Cd4Zn2S3Se3 (P3m1) was studied in Stillinger-Weber (force field), where its cell volume (Z = 1) equals 294.2 Å³.
K4SnSe4 (Pnma) was studied in r2SCAN+rVV10, where its unit cell volume (36 atoms) equals 1223 Å³ and its volume per atom equals 33.97 Å³.
Hf9C2N8 (P-1) was studied in r²SCAN, where its unit cell volume (Z = 1) equals 233.5 Å³.
Ru2Co (P63/mmc) was studied in r²SCAN (remark: doubtful), where its unit cell volume (6 atoms) equals 77.03 Å³.
Within r2SCAN+rVV10, Sn2Nb2O7 (P21) is found to have a unit cell volume (22 atoms) of 304.3 Å³.
Ba2PdAu3Ga4 (P-4m2) was studied in PBEsol, where its unit cell volume (10 atoms) equals 217.3 Å³.
Hf12Ti9Mo4Sn15 (P63/mcm) was studied in LDA, where its cell volume V equals 1518 Å³ and its number of atoms in the cell equals 80.
AcScTeO6 (P312) was studied in SevenNet-0+D3(BJ) (machine-learned potential), where its unit cell volume (9 atoms) equals 133.8 Å³ and its volume per atom equals 14.87 Å³.
Within PBE, Pt2Mo-type VNi2 is found to have a conventional cell volume (Z = 2) of 68.91 Å³ and a volume per atom of 11.48 Å³.
YHf2Ir2 (Fmmm) was studied in optB88-vdW, where its unit cell volume equals 434.5 Å³ and its number of atoms in the cell equals 20.
Within r2SCAN+rVV10, In2SbSe (I41/amd) is found to have a cell volume V (16 atoms) of 416.3 Å³ and a volume per atom of 26.02 Å³.
PbTiO3 (R3m) was studied in MACE-MPA-0 (machine-learned potential), where its unit cell volume (hexagonal axes) equals 195.3 Å³ and its number of formula units Z equals 3.